DFT results

| crystal | symmetry | functional | result |
|---|---|---|---|
| SnGa8Ag6 | R-3 | DFT (r2SCAN) | average atomic basin volume of silver from Bader analysis 19.1 Å^3; average atomic basin volume of gallium from Bader analysis 17.1 Å^3; average atomic basin volume of tin from Bader analysis 23.8 Å^3 |
| Ag2FrBr3 | Cmcm | r2SCAN+rVV10 | energy separation ΔE to the next valence band 0.00 eV |